Simulation summary

## AgVO3·H2O in Pnma, point defect H(i)
HSE results
(+1/0) donor level above the valence band: 1.75 eV
donor ionization energy (+1/0): 1.59 eV